DFT results

Compound	Space group	Functional	Result
mercury beryllium oxide HgBeO₂	Cccm	r²SCAN+rVV10	unit cell volume 259.4 Å³; number of formula units Z 4
YCdPb intermetallic	I4/mmm	PBEsol	unit cell volume (12 atoms) 305.2 Å³
copper scandium oxide CuScO₃	R3c	r2SCAN	unit cell volume (hexagonal axes) 312.3 Å³; number of formula units Z 6
LuAlH4F2	I4/mmm	r2SCAN	unit cell volume 220.1 Å³; number of atoms in the cell 16; volume per atom 13.76 Å³
silver tin telluride AgSn₂Te₃	Immm	r²SCAN+rVV10	unit cell volume 343.3 Å³; number of formula units Z 2
RbMgSn	C2/m	r2SCAN	unit cell volume (12 atoms) 431.5 Å³; volume per atom 35.96 Å³
barite-type PbSO₄	-	PBEsol	unit cell volume (Z = 4) 316.8 Å³
CsCl-type CoFe	-	PBEsol	unit cell volume (2 atoms) 21.95 Å³